First-principles data

Compound & Space group & System & Functional & Seebeck coefficient at 600 K (doping 1e+18 per cm³) [μV/K] & Seebeck coefficient at 600 K (doping 1e+19 per cm³) [μV/K] & Seebeck coefficient at 600 K (doping 1e+20 per cm³) [μV/K] & Seebeck coefficient at 600 K (doping 1e+21 per cm³) [μV/K] \\
\hline
La3Ge3Cl2 & C2/m, no. 12 & p-type carriers & HSE06 + spin-orbit coupling & -16 & -16 & -17 & -27 \\
Ba4PdO6 & R-3c, no. 167 & free carriers (electrons) & HSE06 + spin-orbit coupling & -796 & -598 & -399 & -196 \\